Simulation summary

## Ca₂MgPd₄Si₃ (P4̄m2)
r²SCAN results
shortest Pd–Si distance: 2.38 Å
shortest Mg–Pd distance: 2.56 Å
shortest Ca–Pd distance: 3.19 Å

## Sc₃Ru₃SiP₂ (P6̄2m)
r²SCAN results
shortest Ru–Si distance: 2.43 Å
shortest Ru–P distance: 2.53 Å
shortest Sc–P distance: 2.68 Å

## Ga₇Al₃ (P1̄)
r²SCAN results
Ga–Ga nearest-neighbor distance: 2.62 Å
shortest Ga–Al distance: 2.68 Å

## Ba₆Bi₂Te₃O₁₈ (Immm)
r²SCAN results
shortest Te–O distance: 1.89 Å
shortest Bi–O distance: 2.29 Å
shortest Ba–O distance: 2.79 Å

## orthorhombic Ca₃AsN
r²SCAN results
shortest Ca–N distance: 2.39 Å
shortest Ca–As distance: 3.06 Å

## K₂MnHf₂Se₆ (C2/m)
r²SCAN+rVV10 results
shortest Hf–Se distance: 2.67 Å
shortest Mn–Se distance: 2.72 Å
shortest K–Se distance: 3.24 Å

## Sc₇Zr₂ (Cmcm)
r²SCAN results
Zr–Zr nearest-neighbor distance: 3.11 Å
shortest Sc–Zr distance: 3.15 Å
Sc–Sc nearest-neighbor distance: 3.17 Å

## RbTlCu₂Se₂ (Cmcm)
r²SCAN+rVV10 results
shortest Cu–Se distance: 2.26 Å
shortest Tl–Cu distance: 3.08 Å
shortest Rb–Se distance: 3.52 Å